Calculations on the (001) face of TiGeSe in P4/nmm with r2SCAN yield a specific surface energy of 0.28 J/m². With r2SCAN, we obtain for Y12Ni6Sb (yttrium nickel antimonide) in Im-3 a ΘCW of 2.7 K. With r2SCAN+U shifted to the HSE06 gap, we obtain for BaDyFe4O7 in P21 a n∞ of 2.07, an ion-clamped dielectric constant of 4.27, a refractive index at 589 nm of 2.23, an optical anisotropy Δn in the long-wavelength limit of 0.041, a double refraction for 589 nm light of 0.131 and a direct absorption onset at α = 1 μm⁻¹ of 2.34 eV. Calculations on ZrAgAl intermetallic in P6_3/mmc with r2SCAN yield a formation energy from the elements of -0.29 eV/atom. Calculations on MnP-type VS with PBEsol yield an electron-phonon coupling strength λ of 0.719 and a conduction-electron mean free path at 300 K of 1.825 nm. With r2SCAN+rVV10, we obtain for ordered CuBr0.5Cl1.5 in C2/m a formation energy from the elements of -0.70 eV/atom. Calculations on an O interstitial (O_i) in monoclinic Ga2O3 (at the defect's most favorable μ limit) with r2SCAN with HSE06 band edges yield a midgap formation energy of 3.51 eV. Calculations on the complex formed by a Si-on-C antisite defect and O at an interstitial site (Si_C–O_i) in 4H-SiC with HSE06 yield a metastable charge-state transition level (3+/2+) referenced to the VBM of 0.08 eV, a metastable charge-state transition level (3+/2+) under the CBM of 3.06 eV, a metastable charge-state transition level (2+/+) referenced to the VBM of 1.64 eV, a metastable charge-state transition level (2+/+) under the CBM of 1.50 eV, a metastable charge-state transition level (+/0) referenced to the VBM of 1.10 eV and a metastable charge-state transition level (+/0) under the CBM of 2.04 eV. With r2SCAN with HSE06 band edges, we obtain for a Sb vacancy defect (VSb) in ordered AlSb0.125As0.875 in F-43m (remark: further charges may be stable) an emission linewidth at 300 K for hole capture by the 0 charge state of 0.31 eV. With r2SCAN, we obtain for Ti2Zn5Si in Pbam a partial DOS of Ti 3d states at EF per eV and Ti atom of 1.08, a partial DOS of Zn 3d states at EF per eV and Zn atom of 0.010 and a partial DOS of Si 3p states at EF per eV and Si atom of 0.071. With r2SCAN+rVV10, we obtain for Rb2NbSe3 (rubidium niobium selenide) in P-1 an energy spacing of the two uppermost valence bands of 1.14 eV. Calculations on Ca2MnRhO6 (calcium manganese rhodium oxide) in C2/m with r2SCAN+U yield a volume per atom of 10.9 Å³/atom. With r2SCAN+U, we obtain for kotoite-type Mn3(BO3)2 an orientation-averaged linear expansion coefficient α(300 K) of 8.9 10⁻⁶/K, an average linear thermal expansion coefficient between 300 and 1000 K of 10.2 10⁻⁶/K, a mean linear CTE at 300 K (full QHA) of 9.3 10⁻⁶/K, a Grüneisen parameter γ at 300 K of 1.28, a thermal pressure coefficient at 300 K of 3.4 MPa/K and a relative volume increase due to zero-point motion of 0.79 % of volume. Calculations on Hf3Ti4As4 in Immm with r2SCAN yield a ratio of absorption cross-section to particle volume for a small sphere suspended in water at wavelengths of 400 to 700 nm of 15 μm²/μm³ and a ratio of absorption cross-section to particle volume for a small sphere suspended in water at wavelengths of 700 to 1350 nm of 4.7 μm²/μm³. Calculations on LiAuF4 (lithium gold fluoride) in C2/c (T/K = 300) with r2SCAN yield a lattice thermal conductivity κL of 2.0 W m-1 K-1, an isotopically pure κph of 2.0 W m-1 K-1, a lattice thermal conductivity of a polycrystal with 100 nm grains of 1.7 W m-1 K-1, a lattice thermal diffusivity αL of 0.76 mm²/s, a CV of 2.66 MJ/(m³ K) and a heat-capacity-weighted anharmonic phonon linewidth as a percentage of frequency of 5.1. With r2SCAN + SOC, we obtain for electron carriers in BaAl(BO3)F2 in P-62c a maximum power factor divided by relaxation time at 300 K of 2.8 ×10¹⁰ W/(m K² s), a maximum power factor divided by relaxation time at 600 K of 7.6 ×10¹⁰ W/(m K² s) and a maximum power factor divided by relaxation time at 900 K of 15 ×10¹⁰ W/(m K² s). With vdW-DF-cx, we obtain for SbOBr in P4/nmm (biaxially strained by +3% in the (001) plane) (remark: doubtful: it relaxed to a cell whose proportions differ from the given one's by over 8%) a volume per atom of 20.1 Å³/atom. Calculations on FePt2O6 (iron platinum oxide) in P-31m with r2SCAN yield a bulk modulus B0 of 194 GPa. With vdW-DF2, we obtain for a neutral Sn-on-Zn antisite defect (SnZn) in CsKZnSn intermetallic in P2_1/m (32-atom host supercell, chemical potentials taken from the elemental phases) (remark: doubtful: it includes the strain energy of another functional's geometry) a formation energy E_f of 0.81 eV. With HSE06+BSE, we obtain for LiAlS2 in I-42d a refractive index at λ = 589 nm from the Bethe–Salpeter equation of 2.197. With PBEsol, we obtain for the (110) face of Ti2MoFe intermetallic in P4/mmm (slab thickness = 6.4 Å) a work function φ of 4.50 eV. With r2SCAN, we obtain for LaCu2Al intermetallic in P6_3/mmc a volume per atom of 19.9 Å³/atom. Calculations on CdSiP2 in I-42d with B3LYP yield a G_iso of 44.2 GPa, an effective isotropic Young modulus Y of 111 GPa, an orientation-averaged Poisson's ratio of 0.253, a C11 of 120 GPa, a C12 of 49.8 GPa and a C13 of 56.5 GPa. Calculations on CaTmCuSe2S in Cmcm with r2SCAN shifted to the HSE06 gap (remark: 4f levels left out) yield a calculated onset–gap separation (E_onset − E_gap) of 0.80 eV, a direct absorption onset at α = 10 μm⁻¹ of 3.61 eV, an absorption coefficient at 589 nm from direct transitions of 0.00 per μm and an ideal solar cell efficiency for a 0.5 μm thick absorber with direct absorption only of 7.9 %.